Q: What does r2SCAN give for Ir7Pt (Fm-3m)?
A: The bare plasma frequency ωpl is 8.96 eV, the root mean square (RMS) electron velocity on the Fermi surface is 6.52 ×10⁵ m/s and the figure of merit ρ0λ is 4.20 ×10⁻¹⁶ Ω m².

Q: What does r2SCAN give for Al2O3 (Pmc21)?
A: The mass per unit volume is 2.86 g/cc and the crystal binding energy relative to isolated atoms is 6.38 eV/atom.
As measured, Al2O3 (phase not stated) has a density of 3.99 g/cm³ (theoretical density). As measured, Al2O3 (rhombohedral, R-3c) has a cohesive energy of 6.38 eV per atom (atomization enthalpy at 298 K, thermochemical cycle).

Q: What does r2SCAN+rVV10 give for amorphous In78Ga22 oxide (remark: a learned potential made the glass; this method failed its lab check; its conductivities tend to be low)?
A: The Allen–Feldman thermal conductivity κAF at T = 600 K is 0.892 W/m·K.

Task: estimate the mTASK result for LiTcO4 (lithium pertechnetate) (Cmcm, No. 63).
Answer: E_onset (α = 10 μm⁻¹) 4.594 eV, reflectivity R(λ = 589 nm) 11.08 %, n at 589 nm 1.998, extinction coefficient k at 589 nm 0.000, n at 193 nm 0.781 and extinction coefficient k at 193 nm 0.609

Q: What does r2SCAN+SOC give for free carriers (electrons) in Cu2HgSiTe3Se (Cm, No. 8) (remark: The undoped crystal's own electrons and holes change the coefficient by 10 μV/K or more up to 10¹⁸ per cm³ at 300 K, up to 10¹⁹ at 600 K and up to 10¹⁹ at 900 K, and the second set's often at heavier doping and lower temperature too. Those values hang on the gap, and on giving electrons and holes the same relaxation time. r2SCAN usually makes a gap too narrow. HSE06 gives these bands a gap of 0.59 eV)?
A: The thermoelectric power (TEP) at 300 K with doping of 1e+18 per cubic centimetre is -144 μV K⁻¹, the thermoelectric power (TEP) at 300 K with doping of 1e+19 per cubic centimetre is -107 μV K⁻¹ and the thermoelectric power (TEP) at 300 K with doping of 1e+20 per cubic centimetre is -41 μV K⁻¹.

Task: estimate the Tersoff (force field) result for SiGe4 (R-3m, No. 166) (at 4.5 GPa).
Answer: volume per atom 21.0 Å^3/atom

Task: estimate the r2SCAN result for amorphous 80.2SiO2-19.8La2O3 (mol%) (remark: a learned potential made the glass).
Answer: dielectric constant κ (static) 9.750

Task: estimate the r2SCAN+rVV10 shifted to the HSE06 gap result for AlS (R-3m).
Answer: long-wavelength limit of the optical refractive index n∞ 2.33, optical permittivity ε_opt 5.41, n at 589 nm 2.45, Δn(λ → ∞) 0.097, birefringence at a wavelength of 589 nm 0.119 and energy at which direct absorption first reaches 1 per micrometre 3.27 eV

Task: estimate the r2SCAN+D3(BJ) result for Cu5Si (P-62m) (remark: doubtful: it includes the strain energy of another functional's geometry).
Answer: heat of formation -0.06 eV/atom

Task: estimate the r2SCAN result for V3Sn intermetallic (Pm-3n, No. 223).
Answer: bulk modulus B 117 GPa

Q: What does r2SCAN+U shifted to the HSE06 gap give for CoCmO3 (R-3c, No. 167)?
A: The ordinary index no at 589 nm (E ⊥ c) is 2.65 and the refractive index nc at 589 nm is 2.57.

Task: estimate the r2SCAN result for Cs3As5O9 (P31m).
Answer: largest purely electronic Pockels coefficient rel 0.75 pm/V